Computed values

r²SCAN gives Ag2Ba2F2SeTe (P4mm, #99) an electron DOS effective mass of 0.33 m0, an effective DOS Nc (T = 300 K) of 4.9e+18 cm⁻³, a spacing of the two lowest CBs of 0.80 eV, a hole effective mass of 0.78 m0, a DOS effective mass m*_DOS (holes) of 2.8 m0 and an effective valence band density of states (300 K) of 1.2e+20 cm⁻³.
MACE-MPA-0 (machine-learned potential) predicts that AgFeRh (P4/nmm, #129) (remark: not the ground state) has an atomic volume of 14.9 Å³ per atom.
r²SCAN gives B4Re4Y (P4_2/nmc, #137) a real permittivity ε′ at 633 nm of 1.1 and an imaginary part of the dielectric constant at a wavelength of 633 nm of 23.
PBEsol+D3 gives the BaCdOS(11-20) surface (P6_3mc, #186) (4.2 Å film) (remark: doubtful: it includes the strain energy of another functional's geometry) a γ_surf of 0.74 J/m².
r²SCAN gives RbRuF6 (R-3m) a Bader volume averaged over Rb sites of 25.1 Å3, a Bader volume averaged over Ru sites of 9.3 Å3 and a Bader volume averaged over F sites of 15.9 Å3.
r²SCAN+U gives F2Mn3O4 (P-1, #2) a TCW of 30 K.
r²SCAN gives B2Ir5La2 (R-3m, #166) a N(EF) of 0.29 per eV per atom.
PBE0+SOC gives Cs2O4U (I4/mmm, #139) a calculated direct band gap of 4.250 eV.
When CaMoO3 (Pnma) is measured, the density is 5.171 g/cm³ (perovskite type, X-ray cell volume). PBEsol gives perovskite CaMoO3 a density of 5.28 g/cm3 and a density of states at the Fermi energy of 0.50 per eV per atom.
r²SCAN gives Fe4P12Th (Im-3, #204) a shear modulus of 151 GPa, a Young's modulus (Y) of 350 GPa, a Poisson's ratio of 0.16, a density of 5.83 g/cm3, a bulk modulus B of 171 GPa and an AU of 0.01.
HSE06 predicts that Na3Np2S6Zr (C2/m, #12) has a calculated band gap Eg of 0.16 eV.
r²SCAN+rVV10 gives Ba2SbSe5Te (Cmc2_1, #36) a density of 5.42 g/cm3.